Simulation summary

With r2SCAN, we obtain for the Mn-Al compound MnAl<sub>4</sub> in #8 an energy above hull of 28 meV/atom, a cohesive energy of 3.68 eV/atom, a states at Fermi level of 0.25 per eV per atom, an unenhanced Sommerfeld coefficient of 2.95 mJ/(mol K²) and a density of 3.68 g/cm³. As measured, MnAl4 (phase not stated) has a density of 3.624 g/cm³ (X-ray).

Calculations on Sc2RuZn4 in P4/nmm with r2SCAN yield an energy above hull of 0.0 meV/atom, a cohesive energy of 3.33 eV/atom, a states at Fermi level of 0.12 per eV per atom, an unenhanced Sommerfeld coefficient of 2.03 mJ/(mol K²) and a density of 6.72 g/cm³.

With r2SCAN, we obtain for Ti<sub>6</sub>GaAs<sub>2</sub> (titanium gallium arsenide) in #189 an energy above hull of 4 meV/atom, a cohesive energy of 4.85 eV/atom, a states at Fermi level of 0.35 per eV per atom, an unenhanced Sommerfeld coefficient of 7.47 mJ/(mol K²) and a density of 5.79 g/cm³.

Calculations on the Y-Sc-Pd-Zn compound YScPdZn in #216 with r2SCAN yield an energy above hull of 55 meV/atom, a cohesive energy of 4.04 eV/atom, a states at Fermi level of 0.56 per eV per atom, an unenhanced Sommerfeld coefficient of 5.24 mJ/(mol K²) and a density of 6.30 g/cm³.